Calculated properties

At the HSE level, calcium yttrium fluoride (CaY2F8) (space group C2/m) shows a lowest ω_opt(Γ) (< 0 if imaginary) of 71.83 cm⁻¹.
According to HSE, intermetallic PtCuGa2 (space group I-4m2) has a lowest ω_opt(Γ) (< 0 if imaginary) of 98.78 cm⁻¹.
According to r2SCAN+D3(BJ), yttrium niobate (space group F-43m) has a lowest ω_opt(Γ) (< 0 if imaginary) of 36.87 cm⁻¹, a mean high-frequency relative permittivity of 2.226, a zero-frequency electronic refractive index (directional average) of 1.492 and a n_e − n_o of 0.000.
According to N12, In5AlAs6 (space group P3m1) has a lowest ω_opt(Γ) (< 0 if imaginary) of 29.40 cm⁻¹.
At the LDA level, intermetallic Mo2Zn (space group P-3m1) shows a lowest ω_opt(Γ) (< 0 if imaginary) of 119.9 cm⁻¹.
According to HSE06+D3, tellurobismuthite (bismuth telluride) (-1.2% strain applied along the [1-100] axis) has a lowest ω_opt(Γ) (< 0 if imaginary) of 37.98 cm⁻¹.
At the PET-OMat-S (machine-learned potential) level, Ga5N2PAs2 (space group R3m) shows a lowest ω_opt(Γ) (< 0 if imaginary) of 45.07 cm⁻¹.
According to LDA, sodium tantalum oxide (NaTaO2) (space group P6_3/mmc) has a lowest ω_opt(Γ) (< 0 if imaginary) of 61.78 cm⁻¹, a mean high-frequency relative permittivity of 7.336 and a zero-frequency electronic refractive index (directional average) of 2.708.
According to r²SCAN, AlB3N4 (space group P-4m2) has a lowest ω_opt(Γ) (< 0 if imaginary) of 295.9 cm⁻¹, a κ_l,avg (300 K) of 225.9 W m⁻¹ K⁻¹, an in-plane (⊥ c) lattice thermal conductivity at 300 K of 264.5 W m⁻¹ K⁻¹, a c-axis lattice thermal conductivity at 300 K of 148.7 W m⁻¹ K⁻¹ and an isotropic average of the lattice thermal conductivity tensor at 300 K in the absence of isotopic disorder of 253.6 W m⁻¹ K⁻¹.
According to rVV10, Sn3S5Te (space group P3m1) has a lowest ω_opt(Γ) (< 0 if imaginary) of 19.35 cm⁻¹.
At the r2SCAN+D3(BJ) level, Lu2Si2O7 (space group C2/m) shows a lowest ω_opt(Γ) (< 0 if imaginary) of 90.70 cm⁻¹, a mean high-frequency relative permittivity of 3.106 and a zero-frequency electronic refractive index (directional average) of 1.762. Experiment gives Lu2Si2O7 (C2/m) a refractive index of 1.74 (Ce-doped).
At the SevenNet-0 (machine-learned potential) level, TaNbP2O10 (space group Amm2) shows a lowest ω_opt(Γ) (< 0 if imaginary) of 59.13 cm⁻¹.
At the r²SCAN level, zinc indium tin nitride (ZnIn2SnN4) (space group I-4) shows a lowest ω_opt(Γ) (< 0 if imaginary) of 128.3 cm⁻¹.
According to r²SCAN, Ba4PoTe3 (space group Pm-3m) (+2.4% biaxial strain parallel to (001)) has a lowest ω_opt(Γ) (< 0 if imaginary) of 38.08 cm⁻¹, a mean high-frequency relative permittivity of 5.351 and a zero-frequency electronic refractive index (directional average) of 2.313.
At the rev-vdW-DF2 level, PtO2 (space group P63mc) (-2% biaxial strain in the (0001) plane) shows a lowest ω_opt(Γ) (< 0 if imaginary) of 28.78 cm⁻¹, a κ_l,avg (300 K) of 272.5 W m⁻¹ K⁻¹, an in-plane (⊥ c) lattice thermal conductivity at 300 K of 407.3 W m⁻¹ K⁻¹ and an isotropic average of the lattice thermal conductivity tensor at 300 K in the absence of isotopic disorder of 290.5 W m⁻¹ K⁻¹.
According to r²SCAN, magnesium cadmium sulfide (MgCdS2) (space group R3m) (+1% strain applied along the [0001] axis) has a lowest ω_opt(Γ) (< 0 if imaginary) of 60.78 cm⁻¹, a κ_l,avg (300 K) of 13.24 W m⁻¹ K⁻¹, an in-plane (⊥ c) lattice thermal conductivity at 300 K of 14.97 W m⁻¹ K⁻¹, a c-axis lattice thermal conductivity at 300 K of 9.790 W m⁻¹ K⁻¹ and an isotropic average of the lattice thermal conductivity tensor at 300 K in the absence of isotopic disorder of 13.79 W m⁻¹ K⁻¹.
At the GGA-PBEsol level, In5P2As3 (space group R3m) shows a lowest ω_opt(Γ) (< 0 if imaginary) of 31.97 cm⁻¹, a κ_l,avg (300 K) of 23.08 W m⁻¹ K⁻¹, an in-plane (⊥ c) lattice thermal conductivity at 300 K of 23.54 W m⁻¹ K⁻¹, a c-axis lattice thermal conductivity at 300 K of 22.16 W m⁻¹ K⁻¹ and an isotropic average of the lattice thermal conductivity tensor at 300 K in the absence of isotopic disorder of 23.13 W m⁻¹ K⁻¹.
At the r²SCAN level, barium strontium calcium sulfide (Ba2SrCaS4) (space group P2/m) (uniaxial ε_[100] = +2.25%, ε_⊥ = 0) shows a lowest ω_opt(Γ) (< 0 if imaginary) of 67.62 cm⁻¹.
At the r²SCAN level, beryllium zinc cadmium sulfide (BeZnCd4S6) (space group Cm) shows a lowest ω_opt(Γ) (< 0 if imaginary) of 51.22 cm⁻¹, a mean high-frequency relative permittivity of 5.388 and a zero-frequency electronic refractive index (directional average) of 2.321.
At the PET-OMat-S (machine-learned potential) level, manganese disilicide (space group P6_422) (with the lattice vectors of VSi2) shows a lowest ω_opt(Γ) (< 0 if imaginary) of 120.2 cm⁻¹.
At the PET-OMAD-S (machine-learned potential) level, silver aluminum germanide (AgAlGe) (space group F-43m) shows a lowest ω_opt(Γ) (< 0 if imaginary) of 115.6 cm⁻¹.
At the r²SCAN level, manganese gold nitride (Mn3AuN) (space group Pm-3m) (remark: not the ground state) shows a lowest ω_opt(Γ) (< 0 if imaginary) of 128.7 cm⁻¹.
According to GGA-PBEsol, magnesium mercury zinc sulfide (Mg2HgZnS4) (space group P3m1) has a lowest ω_opt(Γ) (< 0 if imaginary) of 29.23 cm⁻¹.
At the HSE level, In3YSb2S6 (space group Cm) shows a lowest ω_opt(Γ) (< 0 if imaginary) of 31.04 cm⁻¹.